Calculated properties

1. VPt3 (Pm-3m, cubic), +3% [001] uniaxial strain: DFT (PBEsol) lowest q = 0 optical phonon frequency ν_opt (minus sign if imaginary) 97.39 1/cm
2. YAgGa2Al (I-4m2): DFT (r2SCAN) lowest q = 0 optical phonon frequency ν_opt (minus sign if imaginary) 71.47 1/cm
3. Ta5Au3 (P4/mmm, tetragonal): DFT (r2SCAN) lowest q = 0 optical phonon frequency ν_opt (minus sign if imaginary) 37.13 1/cm
4. LaNi2 (Fd-3m, cubic), using the LaRh2 cell parameters: DFT (r2SCAN) lowest q = 0 optical phonon frequency ν_opt (minus sign if imaginary) 70.35 1/cm
5. BaZnIn3 (I-4m2): DFT (PBEsol) lowest q = 0 optical phonon frequency ν_opt (minus sign if imaginary) 24.02 1/cm
6. TiNi2 (Cmcm, orthorhombic), under uniaxial strain of +2% in the [010] direction, other dimensions fixed: MEAM (force field) (remark: doubtful: it relaxed to a cell whose proportions differ from the given one's by over 8%) lowest q = 0 optical phonon frequency ν_opt (minus sign if imaginary) 121.2 1/cm
7. Mg6SnO8 (Fm-3m): DFT (r2SCAN) lowest q = 0 optical phonon frequency ν_opt (minus sign if imaginary) 178.8 1/cm, average κ_L at room temperature 11.54 W m⁻¹ K⁻¹, κ_l,avg (300 K, no isotope scattering) 11.82 W m⁻¹ K⁻¹
8. RuPd3 (Pm-3m, cubic): HISS+SOC lowest q = 0 optical phonon frequency ν_opt (minus sign if imaginary) 150.9 1/cm
9. GaAl2N2P (P3m1, trigonal): SevenNet-l3i5 (machine-learned potential) lowest q = 0 optical phonon frequency ν_opt (minus sign if imaginary) 88.35 1/cm
10. SrO3 (Aea2, orthorhombic), +4.5% shear deformation between [100] and [010]: r2SCAN+D4 lowest q = 0 optical phonon frequency ν_opt (minus sign if imaginary) 63.15 1/cm, mean electronic dielectric constant ε_∞ 2.872, long-wavelength refractive index n_∞ averaged over polarisation directions 1.695
11. Li2H6PtO6 (P-3, trigonal), -2.25% biaxial strain in (0001), no Poisson relaxation: rVV10 lowest q = 0 optical phonon frequency ν_opt (minus sign if imaginary) 182.9 1/cm
12. LiIrSe2 (P-3m1, trigonal): PET-OMat-S (machine-learned potential) lowest q = 0 optical phonon frequency ν_opt (minus sign if imaginary) 174.5 1/cm, average κ_L at room temperature 8.252 W m⁻¹ K⁻¹, phonon thermal conductivity κ_ph in the plane normal to c at room temperature 11.80 W m⁻¹ K⁻¹, c-axis κ_lat at room temperature 1.154 W m⁻¹ K⁻¹, κ_l,avg (300 K, no isotope scattering) 8.390 W m⁻¹ K⁻¹
13. Na3Ag3Sb2 (R-3m, rhombohedral), under uniaxial strain of +2% in the [0001] direction, other dimensions fixed: DFT (r2SCAN) lowest q = 0 optical phonon frequency ν_opt (minus sign if imaginary) 41.94 1/cm
14. K2HgSnSe4 (I-42m, tetragonal): PET-MAD-S 1.6 (machine-learned potential) lowest q = 0 optical phonon frequency ν_opt (minus sign if imaginary) 34.60 1/cm
15. Zr2MoAu (Fm-3m), on the lattice of Ti2MoAu: DFT (PBEsol) lowest q = 0 optical phonon frequency ν_opt (minus sign if imaginary) 179.5 1/cm
16. Ca2PtGaO6 (R-3), at 8 GPa: DFT (PBEsol) lowest q = 0 optical phonon frequency ν_opt (minus sign if imaginary) 66.19 1/cm
17. V4SnN2Se (P-6m2, hexagonal): DFT (PBEsol) lowest q = 0 optical phonon frequency ν_opt (minus sign if imaginary) 80.61 1/cm
18. ordered In0.6Ga0.4P (I-4m2, tetragonal): PET-OMAD-S (machine-learned potential) lowest q = 0 optical phonon frequency ν_opt (minus sign if imaginary) 53.75 1/cm, average κ_L at room temperature 35.07 W m⁻¹ K⁻¹, phonon thermal conductivity κ_ph in the plane normal to c at room temperature 40.23 W m⁻¹ K⁻¹, κ_l,avg (300 K, no isotope scattering) 35.89 W m⁻¹ K⁻¹
19. Ga7As5Sb2 (I-4m2): DFT (PBEsol) lowest q = 0 optical phonon frequency ν_opt (minus sign if imaginary) 40.57 1/cm, average κ_L at room temperature 16.84 W m⁻¹ K⁻¹, phonon thermal conductivity κ_ph in the plane normal to c at room temperature 19.48 W m⁻¹ K⁻¹, κ_l,avg (300 K, no isotope scattering) 17.10 W m⁻¹ K⁻¹
20. BiTiO3 (R-3c, rhombohedral): DFT (r2SCAN) lowest q = 0 optical phonon frequency ν_opt (minus sign if imaginary) 57.14 1/cm
21. ZrTa3Nb4 (P4/mmm, tetragonal): PET-OMat-S (machine-learned potential) lowest q = 0 optical phonon frequency ν_opt (minus sign if imaginary) 79.15 1/cm
22. SbBP2 (P3m1, trigonal): DFT (r2SCAN) lowest q = 0 optical phonon frequency ν_opt (minus sign if imaginary) -30.74 1/cm
23. Mg3Sc2Ru (P4/mmm, tetragonal): DFT (PBEsol) lowest q = 0 optical phonon frequency ν_opt (minus sign if imaginary) 97.15 1/cm, phonon-limited basal-plane resistivity at room temperature 10.08 μΩ cm, 300 K lattice-scattering resistivity along c 8.910 μΩ cm, λ_ep 0.222, conduction-electron mean free path at room temperature 15.96 nm
24. FeNi5 (Cmmm, orthorhombic): DFT (r2SCAN) lowest q = 0 optical phonon frequency ν_opt (minus sign if imaginary) 190.1 1/cm
25. VWRhAu (Pmmm): DFT (r2SCAN) lowest q = 0 optical phonon frequency ν_opt (minus sign if imaginary) 73.57 1/cm
26. AlB2P2Sb (P3m1, trigonal), using the GaB2P2Sb cell parameters: DFT (r2SCAN) lowest q = 0 optical phonon frequency ν_opt (minus sign if imaginary) 100.8 1/cm
27. MgHfF6 (R-3): revPBE0+SOC lowest q = 0 optical phonon frequency ν_opt (minus sign if imaginary) 38.28 1/cm
28. Sn6Si3Ge (R3m), +1% uniaxial strain along [11-20]: MACE-MPA-0 (machine-learned potential) lowest q = 0 optical phonon frequency ν_opt (minus sign if imaginary) 25.27 1/cm
29. CdZn5S3Te3 (P3m1, trigonal): DFT (PBEsol) lowest q = 0 optical phonon frequency ν_opt (minus sign if imaginary) 23.02 1/cm, average κ_L at room temperature 3.065 W m⁻¹ K⁻¹, phonon thermal conductivity κ_ph in the plane normal to c at room temperature 3.815 W m⁻¹ K⁻¹, κ_l,avg (300 K, no isotope scattering) 3.138 W m⁻¹ K⁻¹
30. TiNbAl4 (F-43m, cubic): rev-vdW-DF2 lowest q = 0 optical phonon frequency ν_opt (minus sign if imaginary) 107.3 1/cm
31. Hg5SSeTe3 (R3m), -2% uniaxial strain along [0001]: SOGGA lowest q = 0 optical phonon frequency ν_opt (minus sign if imaginary) 13.29 1/cm
32. 3R-NbSe2 (R3m), -0.5% uniaxial strain along [11-20]: optB88-vdW lowest q = 0 optical phonon frequency ν_opt (minus sign if imaginary) 126.7 1/cm